Q: What does OFR2 give for CaNiPN [P4/nmm]?
A: The formation energy per atom is -1.07 eV atom⁻¹.

Q: What does r²SCAN give for HfZn2 [P63/mmc, no. 194]?
A: The formation energy per atom is -0.29 eV atom⁻¹.

Task: estimate the r2SCAN+rVV10 result for Cu2HgSnTe2S2 [Fmm2].
Answer: formation energy per atom -0.23 eV atom⁻¹

Q: What does r²SCAN give for TiIrSi [P-62m, no. 189]?
A: The formation energy per atom is -1.04 eV atom⁻¹.

Task: estimate the vdW-DF2 result for CdSnSe2 [P4/mmm, no. 123].
Answer: formation energy per atom -0.55 eV atom⁻¹

Q: What does r²SCAN give for Ti2ON2 [P1, no. 1]?
A: The formation energy per atom is -2.13 eV atom⁻¹.

Q: What does LDA give for B3NP2 [Imm2, no. 44] (remark: doubtful: it includes the strain energy of another functional's geometry)?
A: The formation energy per atom is -0.48 eV atom⁻¹.

Q: What does HSE give for double perovskite Ba2YSbO6?
A: The formation energy per atom is -2.76 eV atom⁻¹.

Task: estimate the r2SCANh result for Zr3TiO8 [P1, no. 1].
Answer: formation energy per atom -3.65 eV atom⁻¹

Q: What does r²SCAN give for SrNi [Cmcm]?
A: The formation energy per atom is 0.04 eV atom⁻¹.

Task: estimate the r²SCAN result for Zr4NbC4 [I4/m, no. 87].
Answer: formation energy per atom -0.85 eV atom⁻¹

Q: What does r2SCAN+D3(BJ) give for C8O4Se2 [Pnnm, no. 58]?
A: The formation energy per atom is -0.05 eV atom⁻¹.

Task: estimate the HSE06+D3(BJ) result for BaSr3Te2Br4 [Pm, no. 6].
Answer: formation energy per atom -2.33 eV atom⁻¹

Q: What does r²SCAN give for Mg4RhPdSi2 [P-6m2, no. 187]?
A: The formation energy per atom is -0.53 eV atom⁻¹.

Q: What does HSE give for CrRuIrGa [R3m, no. 160] (remark: doubtful: it includes the strain energy of another functional's geometry)?
A: The formation energy per atom is -0.48 eV atom⁻¹.

Task: estimate the vdW-DF2 result for FeCo3Ge [Cmcm] (remark: doubtful: it includes the strain energy of another functional's geometry).
Answer: formation energy per atom 0.07 eV atom⁻¹